First-principles data

Crystal  Space group  Functional  Result
ErNi₁₀Si₂  #129  r²SCAN  net magnetic moment excluding 4f moments 0.75 μB per formula unit; non-4f contribution to the magnetisation 0.058 T; spin polarization P at E_F (%, excl. 4f moments) -27
NdCdTl  #194  r²SCAN  net magnetic moment excluding 4f moments 0.28 μB per formula unit; non-4f contribution to the magnetisation 0.041 T; spin polarization P at E_F (%, excl. 4f moments) -30
Dy₂CuB₈O₁₆  #14  r²SCAN+U  net magnetic moment excluding 4f moments 1 μB per formula unit; non-4f contribution to the magnetisation 0.044 T
Rb₂Pm₂NpS₆  #12  r²SCAN+rVV10  net magnetic moment excluding 4f moments 0.00 μB per formula unit
Tb2MnGa6  Fm-3m  r²SCAN  net magnetic moment excluding 4f moments 2.58 μB per formula unit; non-4f contribution to the magnetisation 0.18 T; spin polarization P at E_F (%, excl. 4f moments) 2
PrMnB₄  #55  r²SCAN  net magnetic moment excluding 4f moments 0.00 μB per formula unit